Computed values

[r²SCAN] Ti3Ni4Ga2(11-20) (No. 164): r²SCAN adsorption energy of F = -2.809 eV